DFT results

According to r2SCAN with HSE06's shift, Si0.25C0.35H0.4 glass (1.999 g/cm3) (remark: a learned potential made the glass; this method failed a lab check: refractive index) has a refractive index at 633 nm of 2.115.

According to r²SCAN, antimony-121 Mössbauer spectra of AgPt3Sb4Sr2 (P-4m2) has a mean isomer shift against InSb of 0.35 mm/s.

According to r²SCAN, COScY (R-3m) has a hole mass (harmonic mean over directions) of 0.658 m_e, a shear modulus (Hill average) of 74.14 GPa, a Young's modulus (Hill average) of 189.2 GPa, an elastic constant C11 of 246.5 GPa and an elastic constant C12 of 76.05 GPa.

According to vdW-DF2, BaO6W2 (P-31m) has an energy of formation of -2.62 eV/atom.

At the r2SCAN+rVV10 level, TiO2-PbO glass (molar ratio 92:8) (remark: a learned potential made the glass; this method failed its lab check; its conductivities tend to be low) shows a Allen-Feldman thermal conductivity (600 K) of 1.30 W/(m K).

According to r²SCAN, Pt3Zn4 (R-3m) has an absorption of a small sphere in water (400 to 700 nm) of 22 μm²/μm³ and an absorption of a small sphere in water (700 to 1350 nm) of 4.3 μm²/μm³.

According to PBEsol, neutral antisite carbon on the boron sublattice (C_B) in B2CPu (R-3m) (24-atom supercell) has a density of states within about 0.4 eV of the Fermi level of 1.286 states/eV per atom, a spin polarisation near the Fermi level of 81.17 %, a net spin moment of the cell of 27.95 μB and a largest spin moment on one atom of 4.268 μB.

At the r2SCAN+rVV10 level, SiTe5Y6 (C2/m) shows a bulk modulus of 64 GPa.

According to r²SCAN, CuPd2Zn (P4/mmm) has an energy of formation of -0.41 eV/atom.

According to r²SCAN, N2Nd3S (P-3m1) has an energy of formation of -1.86 eV/atom.

According to B3PW91, In2AlAs2Sb (Imm2) has a calculated band gap of 0.93 eV.

According to r²SCAN, As2Be3H3SbSr3 (R3) has an energy of formation of -0.81 eV/atom.